Computed values

- Al3Fe4Ta (space group P4/mmm): DFT-PBEsol conventional cell volume 97.00 Å³, number of atoms in the cell 8, volume per atom 12.13 Å³
- Sn2PtIrLa (space group P4/nmm): DFT (r2SCAN) conventional cell volume (Z = 2) 224.5 Å³
- BePbGeO4 (space group Cm): DFT (r2SCAN) conventional cell volume (14 atoms) 190.3 Å³
- trifluorosulfonium tetrafluoroborate (space group R3m): r2SCAN+D4 conventional cell volume (hexagonal axes, 27 atoms) 385.0 Å³
- CsBi4Te6 (space group C2/m): DFT (r2SCAN) conventional cell volume 3365 Å³, number of atoms in the cell 88
- InBiBa2S5 (space group Cmc2_1): r2SCAN+rVV10 conventional cell volume 978.5 Å³, number of formula units Z 4
- Ga2InAsSb2 (space group Cm): PET-MAD-S 1.6 (machine-learned potential) conventional cell volume 343.1 Å³, number of atoms in the cell 12, volume per atom 28.59 Å³
- MnCa17Ba9O27 (space group P3m1): r2SCAN0 conventional cell volume 850.0 Å³, number of formula units Z 1
- Mo3GaO6 (space group P-1): DFT (r2SCAN) conventional cell volume 251.2 Å³, number of formula units Z 2
- ordered MoS1.5Se0.5 (space group P3m1): vdW-DF-cx conventional cell volume (6 atoms) 108.9 Å³
- ZnCo2Mn (space group R-3m): MACE-MPA-0 (machine-learned potential) (remark: not the ground state) conventional cell volume (hexagonal axes, Z = 3) 142.2 Å³, volume per atom 11.85 Å³
- Y2Pt4AlSn3 (space group P-4m2): DFT (r2SCAN) conventional cell volume (Z = 1) 208.6 Å³